Computed values

## Si(100)–TaSi2 interface, with interfacial O
r2SCAN with HSE06 band edges results
remark: this method failed its lab check
electron barrier: 0.58 eV
hole barrier: 0.54 eV

## BeSiO3 in Ibam, temperature: 300
r2SCAN results
lattice thermal conductivity along c at 300 K by the Boltzmann equation in r2SCAN: 30.25 W/(m K)

## Sr4YTi3O12 in Im-3m, no. 229
HSE06 results
calculated gap of one spin: 4.25 eV

## Ta1−xVx (x = 0.5) in Im-3m, no. 229, randomly mixed alloy
r2SCAN results
mean nearest neighbour distances (Ta–Ta): 2.81 Å
mean nearest neighbour distances (Ta–V): 2.74 Å
mean nearest neighbour distances (V–V): 2.67 Å

## CaMg4Ir in Pmma, wavelength: 633, thickness: 10
PBEsol, from the optical spectrum results
plasma energy of the free electrons: 3.75 eV

## ordered Zr0.5Ti0.5S3 in Pm, no. 6, +1.8% shear strain between [010] and [001]
optB86b-vdW results
energy relative to the unstrained cell: 0.413 meV/atom
shear stress: 0.372 GPa

## Ag3Ni3TeO8 in C2/m, no. 12, point defect Vac_Ag^0 (site 2 of 2), 30-atom cell
PBEsol results
density of states within about 0.4 eV of the Fermi level: 0.328 states/eV per atom
net spin moment of the cell: 9 μB
largest spin moment on one atom: 1.278 μB

## MoPd5Zn4 in P4/mmm, no. 123
r2SCAN results
states at the Fermi level: 0.30 per eV per atom

## Mn2I3Cl in C2/m
r2SCAN+U+rVV10 results
energy of formation: -1.02 eV per atom

## Y12Co6Te in Im-3
r2SCAN results
log moment slope with log volume: 2.72
hydrostatic bulk modulus: 53.0 GPa

## CrMn2Ir in P4/mmm, no. 123
r2SCAN + spin-orbit coupling results
spin magnetisation: 0.95 T

## Cs2MnGeCl6 in Fm-3m
r2SCAN+U+rVV10 results
distance to the next valence band of its spin: 0.39 eV

## ordered In0.2Al0.8Sb in Imm2, no. 44
r2SCAN+rVV10 results
electron density of states mass: 0.74 m_e
effective density of conduction states at 300 K: 1.6e+19 per cm³
distance to the next conduction band: 0.08 eV
hole mass: 0.33 m_e
hole density of states mass: 0.85 m_e
effective density of valence states at 300 K: 2e+19 per cm³

## Rb3KAg2As2 in Pm, no. 6
r2SCAN+rVV10 results
field gradient Vzz (K): -0.99 ×10²¹ V/m²
field gradient's asymmetry (K): 0.30
quadrupole coupling size (K): 1.44 MHz
highest NQR line (K): 0.730 MHz
field gradient Vzz (Ag): -20.7 ×10²¹ V/m²
field gradient's asymmetry (Ag): 0.16

## ordered Mg4.5Zn0.5Ga in P4/mmm, no. 123
r2SCAN results
mean Bader basin volume (Mg): 10.1 Å³
mean Bader basin volume (Zn): 40.5 Å³
mean Bader basin volume (Ga): 50.4 Å³

## Sr4Ti5Si4O22 in C2/m, no. 12
r2SCAN results
bulk over shear modulus: 2.19
longitudinal sound speed: 7.43 km/s
transverse sound speed: 3.96 km/s
mean sound speed: 4.42 km/s
Debye temperature: 572 K
minimum lattice thermal conductivity: 1.6 W/(m K)